| Crystal | Space group | System | lab value | Functional | Result |
|---|---|---|---|---|---|
| NaLiN2O6 | P21/c | element: Li | - | a learned potential, harmonic, at constant volume, on a structure that the potential relaxed and DFT didn't | harmonic heat capacity at 298 K by a learned potential 160 J/(mol K) |
| ordered In0.25Al0.75Sb | P-43m | - | - | PET-OMAD-S (machine-learned potential) | lowest optical phonon frequency at Γ (imaginary shown as negative) 50.56 cm-1; direction-averaged CLTE at room temperature 8.248 ppm/°C; Gruneisen gamma at room temperature 0.943; heat capacity Cp at room temperature 46.62 J/(mol K); entropy S at T = 298.15 K 71.38 J/(mol K) |
| AlBNSb | R3m | - | - | PET-OMAD-S (machine-learned potential) | entropy S at T = 298.15 K 69.24 J/(mol K) |
| SrAgP | P63/mmc | - | - | PET-OMAD-S (machine-learned potential) | lowest optical phonon frequency at Γ (imaginary shown as negative) 78.14 cm-1; direction-averaged CLTE at room temperature 18.40 ppm/°C; basal-plane linear expansion coefficient α⊥ at room temperature 11.43 ppm/°C; linear thermal expansivity along c at room temperature 32.34 ppm/°C; Gruneisen gamma at room temperature 1.786; heat capacity Cp at room temperature 73.35 J/(mol K) |
| NaLiTe | P4/nmm | - | - | a learned potential, quasi-harmonic to first order, at constant pressure, on a structure that the potential relaxed and DFT didn't | MLIP-predicted specific heat at constant pressure at room temperature 72.9 J/(mol K) |
| lutetium tellurate (Lu2TeO6) | P21212 | - | - | r2SCAN+rVV10, harmonic | edge wavenumber ratio ν_high/ν_low for the first gap in the r2SCAN lattice vibration spectrum (1 in the absence of a gap) 1.03; r2SCAN zero-point vibrational energy 67.7 meV atom⁻¹; r2SCAN phonon entropy Sph(298 K) 184.5 J/(mol K) |
| KCuS | Pnma | element: Cu | - | harmonic phonons in HSE06 (as a correction to r2SCAN's) | ω_upper/ω_lower of the lowest phonon gap (HSE06, 1 if none) 1.35; zero-point vibrational energy calculated with HSE06 28.8 meV atom⁻¹; vibrational entropy at 298 K (HSE06) 117.0 J/(mol K); CV (298 K, harmonic, HSE06) 70.2 J/(mol K); average vibrational frequency of Cu (HSE06) 135 cm-1; ⟨F⟩_Cu (HSE06) 115 N/m |
| ferroelectric lithium tantalate (LiTaO3) | - | - | heat capacity 99 J/(mol K) | r2SCAN, harmonic, at constant volume | harmonic phonon specific heat Cph at 298 K using the r2SCAN functional 94.0 J/(mol K) |
| InBNP | R3m | - | - | PET-OMAD-S (machine-learned potential) | entropy S at T = 298.15 K 68.48 J/(mol K) |
| ordered AlAs0.75P0.25 | P-43m | - | - | PET-OMAD-S (machine-learned potential) | direction-averaged CLTE at room temperature 3.597 ppm/°C; Gruneisen gamma at room temperature 0.471; heat capacity Cp at room temperature 43.70 J/(mol K); entropy S at T = 298.15 K 53.10 J/(mol K) |
| PbGe3O8 | Immm | - | - | PET-OMAD-S (machine-learned potential) | direction-averaged CLTE at room temperature 8.667 ppm/°C; Gruneisen gamma at room temperature 1.621; heat capacity Cp at room temperature 225.0 J/(mol K); entropy S at T = 298.15 K 214.4 J/(mol K) |
| Hf5Ge3Si | P63/mcm | - | - | a learned potential, harmonic, at constant volume, on a structure that the potential relaxed and DFT didn't | harmonic heat capacity at 298 K by a learned potential 210.6 J/(mol K) |